DFT results

* AlB7N8 (Imm2): GFN1-xTB (tight binding) (remark: doubtful: it relaxed to a cell whose proportions differ from the given one's by over 8%) unit cell volume 344.8 Å³, number of atoms in the cell 32
* zavaritskite (BiOF) (P4/nmm): DFT-r2SCAN unit-cell volume 87.00 Å³, number of atoms in the cell 6
* CaBr<sub>2</sub>·H<sub>2</sub>O (Imm2, No. 44): r2SCAN+rVV10 volume of the unit cell 207.1 Å³, number of atoms in the cell 12
* ZnCN<sub>2</sub> (I-42d, No. 122): PET-OMat-S (machine-learned potential) volume of the conventional unit cell (32 atoms) 435.8 Å³, volume per atom 13.62 Å³